Calculated properties

Q: What does r2SCAN+rVV10 give for TiSiSe (I4/mmm, tetragonal) (remark: the magnetic order is undecided)?
A: The total magnetic moment is 0.17 μB per formula unit.

Task: estimate the r2SCAN result for ZrNiH3 (Cmcm).
Answer: total magnetic moment 0.00 μB per formula unit

Task: estimate the r2SCAN result for Bi3Te2Se (P-3m1).
Answer: total magnetic moment 0.00 μB per formula unit

Q: What does r2SCAN give for LiHg₂Zn (Cmcm, orthorhombic)?
A: The total magnetic moment is 0.00 μB per formula unit.